{"compound": "ordered WSe0.5S1.5", "space_group": "#6", "system": "tungsten-site europium, at (0, 0, 0) on Wyckoff site 1a, growth optimized to form this defect", "method": "r2SCAN+rVV10 with HSE06 band edges", "energy of formation for net charge +1 with the electron chemical potential at the VBM [eV]": 5.42, "energy of formation for net charge 0 with the electron chemical potential at the VBM [eV]": 4.98, "energy of formation for net charge -1 with the electron chemical potential at the VBM [eV]": 5.15, "energy of formation for net charge -2 with the electron chemical potential at the VBM [eV]": 5.84, "energy of formation for net charge -3 with the electron chemical potential at the VBM [eV]": 7.37}
{"compound": "Ca2MoN3", "space_group": "#2", "system": "(100) facet, film thickness 9.8 Å", "method": "HSE06", "γ_surf [J/m2]": 1.03}
{"compound": "SrMgSn", "space_group": "Pnma", "method": "r2SCAN", "remark": "may be too low, without LO-TO splitting", "maximum phonon wavenumber [1/cm]": 239}
{"compound": "Mg2Cu2In", "space_group": "C2/m", "method": "r2SCAN", "elastic constant C11 [GPa]": 89.9, "elastic constant C12 [GPa]": 47.4, "elastic constant C13 [GPa]": 60.5, "elastic constant C22 [GPa]": 149, "elastic constant C23 [GPa]": 60.6, "elastic constant C33 [GPa]": 103}